At the r2SCAN+rVV10 level, non-crystalline Te₇₂Ge₂₀Se₈ (remark: a learned potential made the glass) shows a density of 5.39 g/cm³.

According to DFT (r2SCAN), WMoRuRh [P4/mmm] (2 + 2 superlattice) has a density of 13.69 g/cm³, a mean distance to the nearest neighbour of 2.735 Å, a lattice constant a of 2.757 Å, a lattice constant c of 15.45 Å, a mean distance from Rh to its 12 nearest neighbours of 2.754 Å and a mean distance from Ru to its 12 nearest neighbours of 2.742 Å.

At the r2SCAN+rVV10 level, Cr₂IrSe₅ [C2/m, monoclinic] shows a density of 7.27 g/cm³, a cohesive energy of 4.16 eV/atom and a states at Fermi level of 0.231 per eV per atom.

According to DFT (r2SCAN), ScOs₃B₄ [Cmcm, orthorhombic] has a density of 12.82 g/cm³, an energy above competing phases of 27 meV/atom, a cohesive energy of 7.14 eV/atom and a states at Fermi level of 0.20 per eV per atom.

According to DFT (r2SCAN), TiCu₂Zn [F4̄3m, cubic] has a density of 7.645 g/cm³, a mean distance to the nearest neighbour of 2.569 Å, a lattice constant a of 5.933 Å and a mean distance from the Zn site to its 8 nearest neighbours of 2.569 Å.

At the r2SCAN+rVV10 level, FeRh3Bi8 [Cm] shows a density of 11.52 g/cm³, an energy above competing phases of 74 meV/atom, a cohesive energy of 3.66 eV/atom and a states at Fermi level of 0.33 per eV per atom.

According to DFT (r2SCAN), Zn2Ge2PAs3 [Amm2] has a density of 5.006 g/cm³, a mean distance to the nearest neighbour of 2.383 Å, a lattice constant a of 7.968 Å, a lattice constant b of 7.903 Å and a lattice constant c of 11.20 Å.

According to r2SCAN+rVV10, BaCd4Al12S21 [Fmm2] has a density of 3.09 g/cm³, an energy above competing phases of 25 meV/atom and a cohesive energy of 4.30 eV/atom.

According to r2SCAN+U, MnFeRhSb2(PO4)6 [R3] has a density of 3.88 g/cm³ and an energy above competing phases of 10 meV/atom.

According to r2SCAN+rVV10, AgMgGaSe3 [Cm] has a density of 4.84 g/cm³, an energy above competing phases of 37 meV/atom and a cohesive energy of 3.48 eV/atom.

At the DFT (r2SCAN) level, V₃W₃RhGa [R3, rhombohedral] shows a density of 12.60 g/cm³, a mean distance to the nearest neighbour of 2.495 Å, a lattice constant a of 6.906 Å, a lattice constant c of 8.391 Å and a mean distance from the W site to its 14 nearest neighbours of 2.833 Å.

At the DFT (r2SCAN) level, ZrV2O7 [Pa-3] shows a density of 2.86 g/cm³, an energy above competing phases of -43 meV/atom and a cohesive energy of 6.37 eV/atom. Experimentally, it has a density of 3.0223 g/cm³ (cubic, ceramic, 300 K, XRD Rietveld refinement).

At the DFT (r2SCAN) level, Ba₃Au₄Al₄ [Immm, orthorhombic] shows a density of 7.63 g/cm³, an energy above competing phases of 76 meV/atom, a cohesive energy of 3.72 eV/atom and a states at Fermi level of 0.64 per eV per atom.

According to DFT (r2SCAN), NaAuF₂ [P6₃/mmc, hexagonal] has a density of 8.228 g/cm³, a mean distance to the nearest neighbour of 2.303 Å, a lattice constant a of 3.068 Å, a lattice constant c of 12.77 Å and a mean distance from the Au site to its 6 nearest neighbours of 2.573 Å.

At the a learned potential level, amorphous Ge24Si10Te66 shows a density of 4.990 g/cm³, a number density of 28.768 atoms/nm³ and a mean coordination of 2.740.

According to r2SCAN+rVV10, non-crystalline SnO₂-Ga₂O₃-In₂O₃-ZnO (molar ratio 49.4:16.9:13:20.8) (remark: a learned potential made the glass) has a density of 6.30 g/cm³.